First-principles data

DFT-r2SCAN gives Os2VGe (Fm-3m) a unit-cell volume of 218.7 Å³ and a number of atoms in the cell of 16.
PBEsol+D3(BJ) gives AlGa2Ge (P4/mmm) a unit-cell volume of 67.05 Å³ and a number of atoms in the cell of 4.